Mn2Ga3 (space group P4/m, No. 83)
functional: PBEsol+DMFT at 600 K with a fixed double counting
magnetic-ion character at the poorer band edge in DMFT, set to 0 if gapless or if a wide band determines the gap: 0.00 %
average long-lived magnetic moment of the Mn atoms from DMFT: 2.83 μ_B